Calculations on elpasolite F6K2NaSc (space group Fm-3m, no. 225) with r²SCAN yield an E_form of -3.58 eV atom⁻¹.